Computed values

crystal & space group & functional & remark & result \\
\hline
Na2IrN & Cmcm & r²SCANh & - & volume of the conventional unit cell (32 atoms) 545.3 Å³ \\
CaBe2Ge2-type ThNi$_2$P$_2$ & - & r2SCAN & - & unit-cell volume (Z = 2) 151.1 Å³ \\
GaN & P$\bar{6}$m2, hexagonal & MACE-MPA-0 (machine-learned potential) & - & unit cell volume (Z = 1) 20.30 Å³; volume per atom 10.15 Å³ \\
TaMoCN & Pmm2 & r²SCAN+rVV10 & - & cell volume 42.12 Å³; number of atoms in the cell 4 \\
hcp Zr & - & MS2 & - & unit cell volume 46.46 Å³; number of atoms in the cell 2 \\
Ti$_2$N$_2$O & I4/mmm, tetragonal & PBEsol & - & unit-cell volume 139.3 Å³; number of formula units Z 2 \\
RbYTe$_2$ & P6$_3$/mmc, hexagonal & r2SCAN & - & unit-cell volume 300.8 Å³; number of formula units Z 2 \\
HfZrN$_2$O & I4mm, tetragonal & SCAN+rVV10 & - & volume of the unit cell 172.8 Å³; number of atoms in the cell 10 \\
AuAg & P$\bar{6}$m2, hexagonal & vdW-DF3-opt1 & - & unit-cell volume 34.28 Å³; number of atoms in the cell 2 \\
MoReTe$_4$ & Cm, monoclinic & optB88-vdW & doubtful: it relaxed to a cell whose proportions differ from the given one's by over 8% & cell volume 328.9 Å³; number of formula units Z 2 \\
LiCu2Zn & Fm-3m & PBEsol & - & unit cell volume (16 atoms) 192.8 Å³; volume per atom 12.05 Å³ \\
TiMoReS$_6$ & Cm, monoclinic & rev-vdW-DF2 & - & volume of the unit cell 321.5 Å³; number of formula units Z 2 \\
AuCu$_7$ & Fm$\bar{3}$m, cubic & HSE06 & - & cell volume (Z = 4) 409.1 Å³ \\
LiLuPtGe & F$\bar{4}$3m, cubic & r2SCAN & - & conventional cell volume (16 atoms) 263.5 Å³; volume per atom 16.47 Å³ \\
Cu3Au-type MnPt$_3$ & - & PBE & - & unit cell volume (4 atoms) 60.60 Å³ \\
Ca$_2$MgZn$_4$Ge$_3$ & P$\bar{4}$m2, tetragonal & r2SCAN & - & unit cell volume 192.9 Å³; number of atoms in the cell 10 \\
Ti2PtSiGe & Pmc21 & HSE06 & - & cell volume V (Z = 2) 150.5 Å³; volume per atom 15.05 Å³ \\
CaGe2Bi2 & R-3m & r2SCAN & - & unit cell volume (hexagonal axes, 15 atoms) 428.2 Å³; volume per atom 28.55 Å³ \\
antiperovskite Mg$_3$SbN & - & r²SCANh & - & unit cell volume 81.50 Å³; number of atoms in the cell 5 \\
ordered Nb$_{0.5}$Ta$_{0.5}$W$_2$ & Cmmm, orthorhombic & HSE06 & - & cell volume V 197.0 Å³; number of atoms in the cell 12 \\
La$_2$TeI$_2$ & R$\bar{3}$m, rhombohedral & vdW-DF-cx & - & volume of the unit cell (hexagonal axes) 562.7 Å³; number of formula units Z 3; volume per atom 37.51 Å³ \\
La2NTeF & Cmme & r²SCANh & - & unit-cell volume 466.0 Å³; number of atoms in the cell 20 \\
K$_5$Ti$_3$ON$_5$ & Ima2, orthorhombic & r2SCAN & - & unit cell volume (Z = 4) 1054 Å³; volume per atom 18.82 Å³ \\
ZnSnCTe & R3m & MACE-MPA-0 (machine-learned potential) & - & unit cell volume (hexagonal axes, Z = 3) 258.9 Å³; volume per atom 21.57 Å³ \\